Calculated properties

I4/mmm In(101) on P63/mcm Zr5Si3(10-10), fit 2 / r2SCAN+rVV10 / W_sep 2.72 J/m^2 / shortest film–substrate distance 2.66 Å / work function of In minus that of Zr5Si3 0.403 eV
AgPO3 (silver metaphosphate) [P21/c], Eu_Ag defect, growth conditions most conducive to defect formation / r2SCAN with HSE06 band edges (remark: further charges may be stable) / formation energy with the Fermi level at midgap 2.67 eV
BaO5Pr2Zn(1 0 1) slab [I4/mcm], half a layer of O termination above Pr / DFT (r2SCAN) (remark: 4f levels left out) / height of occupied surface states above the valence-band maximum (VBM) 0.18 eV / unoccupied surface-state position below the conduction band edge 0.21 eV / direction-averaged surface stress (tensile positive) 0.0 N/m
PtRuSn2Ta2 [I-42d] / r2SCAN shifted to the HSE06 gap / long-wavelength limit of the optical refractive index n∞ 4.10 / ion-clamped dielectric constant 16.8 / index of refraction at 589 nm 5.44 / double refraction at long wavelengths 0.005 / birefringence at a wavelength of 589 nm 0.040 / photon energy at which the direct absorption coefficient reaches 1 μm⁻¹ 2.03 eV